We ran r2SCAN meta-GGA on electron self-trapping in BaRh2Si9 in C2/c, No. 15 (remark: no self-trapped carrier was found) and found that its EST is 0.00 eV.
We ran r2SCAN meta-GGA on electron self-trapping in Cs3H5Zn in I4/mcm, No. 140 (remark: no self-trapped carrier was found) and found that its EST is 0.00 eV.
When a self-trapped hole in CsBa2Ta3O10 in P4/mmm is calculated with r2SCAN meta-GGA, the EST is 0.51 eV, the level position above the VBM is 2.09 eV, the lattice deformation energy is 1.58 eV and the migration barrier is 0.22 eV.
We ran r2SCAN meta-GGA on electron self-trapping in yttrium carbonate in I213, No. 199 and found that its EST is 1.74 eV, its energy level below the conduction band minimum is 4.53 eV, its lattice deformation energy is 2.79 eV and its migration barrier is 1.12 eV.
When electron self-trapping in aluminum thiophosphate in P-42c, No. 112 is calculated with r2SCAN+rVV10, the EST is 0.35 eV, the energy level below the conduction band minimum is 1.58 eV, the lattice deformation energy is 1.23 eV and the migration barrier is 0.35 eV.
When a hole trapped by its own lattice distortion in Cl8CsH2Sb in P-1, No. 2 is calculated with r2SCAN+rVV10, the EST is 0.68 eV, the level position above the VBM is 2.23 eV and the lattice deformation energy is 1.55 eV.
We ran r2SCAN+rVV10 on a hole trapped by its own lattice distortion in titanium tetrafluoride in Pnma, No. 62 and found that its EST is 1.95 eV, its level position above the VBM is 4.68 eV, its lattice deformation energy is 2.73 eV and its migration barrier is 1.03 eV.
We ran r2SCAN+rVV10 on a self-trapped hole in Cu2CdSiTe2Se2 in Fmm2 (remark: no self-trapped carrier was found) and found that its EST is 0.00 eV.